First-principles data

Rh2Pd2Be3 [I4mm], (001) surface / RPBE (remark: relaxed again to a volume 9% larger than its try's) / adsorption energy of N by RPBE: -0.51 eV / adsorption energy of O by RPBE: 0.55 eV / adsorption energy of N less that of O by RPBE: -1.05 eV
eta2-CuAl / RPBE / adsorption energy of N by RPBE: -0.57 eV